1. C20H12Br2N2 (No. 2): HSE06 calculated direct gap E_g^dir 3.38 eV, calculated energy gap including spin-orbit interaction 3.28 eV
2. AlCa6Si2 (No. 71): r2SCAN electron count per formula unit in the interstitial region 0.56
3. CaCN2 (R-3m), Li on Ca's site: r2SCAN with HSE06 band edges (remark: further charges may be stable) (0/-) thermodynamic transition level above the valence band edge 0.95 eV, (0/-) thermodynamic transition level below the conduction band edge 3.87 eV
4. CsF5MnOTi (No. 74): r2SCAN+U atomic volume 16.2 Å3/atom
5. SSc5Se4 (No. 87): r2SCAN formation energy -1.87 eV/atom
6. Cd3MgS3Se (No. 156), -2.4% (0001) biaxial strain: r2SCAN a-axis length 4.071 Å, unit cell dimension c 13.88 Å, density 4.476 g cm⁻³, average distance from each atom to its closest neighbor 2.516 Å, shortest S nearest-neighbour distance 2.467 Å, maximum distance from S to its first-shell neighbors 2.539 Å
7. SmFe2Ge2 (I4/mmm): r2SCAN shear elastic modulus 57.4 GPa, Young's modulus 147 GPa, Poisson coefficient 0.28, density 7.88 g cm⁻³, bulk modulus −V(∂P/∂V) 111 GPa, universal elastic anisotropy index 0.26
8. MgTi8O16 (P1): r2SCAN+U number of 3d electrons per titanium atom in filled states 1.9, band center ε_3d − E_VBM of occupied Ti states -5.56 eV, number of 2p electrons per oxygen atom in filled states 5.0, band center ε_2p − E_VBM of occupied O states -5.20 eV
9. Mg4Se3Te (No. 160), holes: HSE06 + SOC thermopower at 300 K for a doping level of 1e+18 cm⁻³ 446 μV K⁻¹, thermopower at 300 K for a doping level of 1e+19 cm⁻³ 248 μV K⁻¹, thermopower at 300 K for a doping level of 1e+20 cm⁻³ 67 μV K⁻¹, thermopower at 300 K for a doping level of 1e+21 cm⁻³ 20 μV K⁻¹
10. AlGaSe4Sr (No. 125): r2SCAN+rVV10 and r2SCAN conduction-band Fröhlich electron–phonon coupling constant 1.02, electron polaron binding energy 28 meV, polaron-renormalized electron effective mass 0.39 mₑ, hole Fröhlich coupling constant 1.60, E_b (hole polaron) 44 meV, polaron effective mass m_p* (holes) 1.1 mₑ
11. manganese(II) tetrafluoroborate (No. 12): r2SCAN+U+rVV10 effective density of states for holes at T = 300 K 1.4e+21 cm⁻³, spacing between the uppermost valence band and the next one of like spin 0.10 eV, depth of the opposite-spin valence-band top below the VBM 1.72 eV
12. rhombohedral InSe(0001) on top of rhombohedral CdCl2(0001): r2SCAN+rVV10 with HSE06 band edges valence band offset E_v(film) − E_v(substrate) 3.22 eV, conduction band offset E_c(film) − E_c(substrate) -0.514 eV
13. O8SiSnZr2 (No. 44): r2SCAN m_h* (harmonic average over directions) 1.726 mₑ
14. (20-1) CaF8Sb2 surface (No. 12), outermost layer F, subsurface F and 2 F: r2SCAN+rVV10 isotropic surface stress f (tensile positive) 0.2 N/m
15. Al2Ba3SiSn (No. 44): r2SCAN average Ba Bader charge 1.18 e, average Sn Bader charge -1.96 e, average Si Bader charge -2.12 e
16. NiPt4Zn5 (No. 123): r2SCAN mean Bader basin volume V_Bader of Ni 12.4 Å³, mean Bader basin volume V_Bader of Pt 18.1 Å³, mean Bader basin volume V_Bader of Zn 10.3 Å³
17. AsCaCsO4 (No. 11): r2SCAN shifted to the HSE06 gap photon energy hν at the 1 per micron onset of direct absorption 6.16 eV, calculated optical absorption onset relative to E_g 0.38 eV, photon energy hν at the 10 per micron onset of direct absorption 6.91 eV, absorption coefficient at 589 nm from direct transitions 0.00 per μm, η_max of an ideal 0.5 μm thick solar cell (direct transitions only) 0.0 %
18. LiRh3Si2 (P-3m1): r2SCAN plasma energy 4.85 eV, root mean square (RMS) electron velocity on the Fermi surface 6.75 ×10⁵ m/s, λ × ρ_0 16.5 ×10⁻¹⁶ Ω m², lowest free-carrier plasma energy 4.80 eV, ω_p,max 4.94 eV, resistivity–mean free path product along the best axis 16.2 ×10⁻¹⁶ Ω m²
19. MnO6Si2Zn (No. 14), neutral Mn vacancy: r2SCAN+U change in total cell magnetization due to one vacancy 3 μB
20. AsCdRb (No. 194): r2SCAN+rVV10 hole eff. mass (ab plane) 0.27 mₑ, hole mass parallel to the c-axis 4.7 mₑ
21. americium monosulfide (No. 225): r2SCAN unscreened Drude plasma energy 1.74 eV, position of the lowest plasmon resonance 12.84 eV, total solar absorptance of an opaque surface 67 %, visible light transmission (VLT) through a 10 nm film 58 %, mean imaginary part of the interband dielectric function from 800 to 2500 nm 11
22. Al3O12Sc3W (No. 146): HSE06 calculated direct gap E_g,dir 5.070 eV
23. Br8KMn2Pb (No. 147): r2SCAN+U+rVV10 magnetic moment at the Pb site -0.09 μB, magnetic moment at the Mn site 4.31 μB
24. Ca2S3Sr (No. 164), 600 K: r2SCAN κ_L along a 4.6 W m-1 K-1, lattice thermal conductivity κ_l in the b direction 4.6 W m-1 K-1, κ_ph ∥ c 3.4 W m-1 K-1